Calculated properties

formula & space group & functional & remark & highest optical phonon frequency at Γ [1/cm] \\
\hline
HfLa2N2S2 & I4/mmm & r2SCAN & without LO-TO splitting & 578 \\